Calculated properties

the nickel gold zinc nitride Ni₆AuZnN₂ [No. 225] was studied in r2SCAN, where its number of electrons in occupied 2p states per N atom equals 4.3 and its centre of gravity of the occupied N 2p states with respect to the Fermi energy equals -6.62 eV. (NH₄)₂Cu₃(PO₃F)₄ [No. 14] was studied in r²SCAN+U+rVV10, where its number of electrons in occupied 3p states per P atom equals 1.0, its occupied P 3p band center relative to the valence band maximum equals -5.37 eV, its number of electrons in occupied 2p states per O atom equals 5.1, its occupied O 2p band center relative to the valence band maximum equals -2.98 eV, its number of electrons in occupied 2p states per F atom equals 5.5 and its occupied F 2p band center relative to the valence band maximum equals -5.28 eV.